{"formula": "LiIrF5", "sg": "C2/c", "xc": "r²SCAN", "effective electron mass m*e (∥ [101]) [m₀]": 14, "effective mass of electrons along the crystallographic b axis [m₀]": 24}
{"formula": "Rb3VBr7", "sg": "Cm", "xc": "r2SCAN+U+rVV10", "saturation magnetic polarisation Js [T]": 0.030}
{"formula": "CaSc2PaS6", "sg": "R3", "xc": "HSE06", "calculated electronic band gap [eV]": 2.1}
{"formula": "BaHgSe2", "sg": "Pmc2_1", "xc": "r2SCAN+rVV10", "K0 [GPa]": 37}
{"formula": "β-Li3AsO4", "xc": "r2SCAN + spin-orbit coupling", "valence-band spin splitting [meV]": 0.00, "conduction-band spin splitting Δc [meV]": 0.00}
{"formula": "PbSnS2", "sg": "R3m", "xc": "GGA-PBEsol", "lowest zone-center optical phonon frequency (negative if imaginary) [cm-1]": 50.76}
{"formula": "Ga2AsP(112) [zincblende (110)] on top of AlInP2(100) [zincblende (110)], lattice match 4", "xc": "r2SCAN+rVV10", "remark": "not checked against measurements", "valence band discontinuity ΔEv (positive if higher in Ga2AsP) [eV]": 0.41, "conduction band discontinuity ΔEc (positive if higher in Ga2AsP) [eV]": 0.00}
{"formula": "BaxSr1−xHfO3 (x = 0.5)/LaAlxY1−xO3 (x = 0.5) interface, strained to Ba0.5Sr0.5HfO3 (001)", "xc": "a dielectric-dependent hybrid + spin-orbit coupling", "remark": "this method failed a lab check: barrier for electrons", "conduction band discontinuity ΔEc (positive if higher in LaAl0.5Y0.5O3) [eV]": 0.980}
{"formula": "betaII-Li2MnSiO4", "case": "V_O (q = 0) (site 1 of 3), 32-atom cell", "xc": "HSE06", "max. displacement of host atoms [Å]": 0.261}
{"formula": "ScNiIn5", "sg": "P4/mmm", "xc": "r²SCAN", "remark": "metallic, and in good metals electrons carry most of the heat", "K/G": 3.00, "longitudinal acoustic velocity [km s⁻¹]": 3.77, "shear wave velocity [km s⁻¹]": 1.81, "average sound velocity [km s⁻¹]": 2.03, "TD [K]": 219, "κph,min [W/m·K]": 0.54}
{"formula": "SrYAgTe3", "sg": "P2_1/m", "xc": "r2SCAN+rVV10", "remark": "without LO-TO splitting", "highest phonon wavenumber at q = 0 (without LO–TO splitting) [cm-1]": 180}
{"formula": "Lu2GeBr2", "sg": "P-3m1", "xc": "HSE06+D3(BJ)", "remark": "doubtful: it includes the strain energy of another functional's geometry", "formation energy from the elements [eV atom⁻¹]": -1.7}
{"formula": "InTe2", "sg": "P-3m1", "case": "+1% biaxial strain in the (10-10) plane", "xc": "HSE06", "average DOS within approximately ±0.2 eV of the Fermi level [states/eV per atom]": 0.516, "⟨vF⟩ [10⁵ m/s]": 8.020}
{"formula": "Zr4CoC2", "sg": "Cmcm", "xc": "r²SCAN", "DOS(EF) [per eV per atom]": 0.41}
{"formula": "Ta6NbW5", "sg": "Immm", "xc": "r²SCAN", "total DOS at the Fermi energy calculated with SOC [per eV per atom]": 0.86, "binding energy per atom relative to free atoms (SOC included) [eV atom⁻¹]": 7.53}
{"formula": "Pd4Ag3Sb", "sg": "I4/mmm", "xc": "r²SCAN", "ωp [eV]": 5.41, "rms Fermi velocity ⟨v_F²⟩^(1/2) [×10⁵ m/s]": 7.77, "ρ0 × λ [×10⁻¹⁶ Ω m²]": 13.5, "smallest principal plasma frequency [eV]": 4.74, "largest principal plasma frequency [eV]": 5.72, "ρ × λ (best axis) [×10⁻¹⁶ Ω m²]": 11.9}